First-principles data

trigonal ZrLi₂F₆ (temperature: 300) was studied in self-consistent phonons (a learned potential corrected by r²SCAN, on DFT's structure as the potential relaxed it when warm), where its vibrational free energy at 300 K by SCPH in a potential corrected to r2SCAN equals 26.2 meV per atom, its vibrational entropy at 300 K by SCPH in a potential corrected to r2SCAN equals 192.6 J/(mol K) and its temperature from which it is stable by SCPH in a potential corrected to r2SCAN equals 0.0 K. Within self-consistent phonons (a learned potential corrected by r²SCAN, on DFT's structure as the potential relaxed it when warm), zinc aluminum tin arsenide (ZnAl₂SnAs₄) (I-4) (temperature: 300) is found to have a vibrational free energy at 300 K by SCPH in a potential corrected to r2SCAN of -12.7 meV per atom, a vibrational entropy at 300 K by SCPH in a potential corrected to r2SCAN of 250.4 J/(mol K) and a temperature from which it is stable by SCPH in a potential corrected to r2SCAN of 0.0 K. Within self-consistent phonons (a learned potential corrected by r²SCAN+rVV10, on DFT's structure as the potential relaxed it when warm), TaLiOCl₄ (C2/m) (temperature: 300) is found to have a vibrational free energy at 300 K by SCPH in a potential corrected to r2SCAN of -8.8 meV per atom, a vibrational entropy at 300 K by SCPH in a potential corrected to r2SCAN of 213.5 J/(mol K) and a temperature from which it is stable by SCPH in a potential corrected to r2SCAN of 10 K. Within self-consistent phonons (a learned potential corrected by r²SCAN, on DFT's structure as the potential relaxed it when warm), Ca₃SiO (R-3m) (temperature: 300) is found to have a vibrational free energy at 300 K by SCPH in a potential corrected to r2SCAN of -0.8 meV per atom and a vibrational entropy at 300 K by SCPH in a potential corrected to r2SCAN of 137.5 J/(mol K). Within self-consistent phonons (a learned potential corrected by r²SCAN+rVV10, on DFT's structure as the potential relaxed it when warm), PrO₄N (Pcca) (temperature: 300) is found to have a vibrational free energy at 300 K by SCPH in a potential corrected to r2SCAN of 62.2 meV per atom, a vibrational entropy at 300 K by SCPH in a potential corrected to r2SCAN of 114.6 J/(mol K), a temperature from which it is stable by SCPH in a potential corrected to r2SCAN of 0.0 K and an anharmonicity σ, without zero-point motion, at 300 K by SCPH in a potential corrected to r2SCAN of 0.28. Within self-consistent phonons (a learned potential corrected by r²SCAN, on DFT's structure as the potential relaxed it when warm), cubic antiperovskite Ca₃SbN (temperature: 300) is found to have a vibrational free energy at 300 K by SCPH in a potential corrected to r2SCAN of -8.7 meV per atom, a vibrational entropy at 300 K by SCPH in a potential corrected to r2SCAN of 151.0 J/(mol K) and a temperature from which it is stable by SCPH in a potential corrected to r2SCAN of 0.0 K.